First-principles data

With the Bethe-Salpeter equation (on r2SCAN's bands), we obtain for trigonal TiGe2O6 (P-31m, trigonal) a S1 exciton binding energy (BSE) of 0.730 eV, an energy of the first bright exciton relative to the lowest singlet exciton of 87 meV, a total oscillator strength of the first bright excitonic transition of 0.72 per nm³ and an E(S1) − E(T1) of 119.6 meV.